Computed values

crystal & space group & case & method & power factor S²σ at optimal electron doping at 600 K for a relaxation time of 10 fs [μW/(cm K²)] & maximum p-type power factor at 600 K (τ = 10 fs) [μW/(cm K²)] \\
\hline
Tl$_{2}$SiCl$_{6}$ & Fm$\bar{3}$m & temperature: 600, doping: 21 & a relaxation time of 10 fs in r²SCAN & 7.8 & 33.6 \\
CsNbBr$_{6}$ & F$\bar{4}$3m & temperature: 600, doping: 21 & a relaxation time of 10 fs in r²SCAN with spin-orbit coupling & 25.9 & 33.3 \\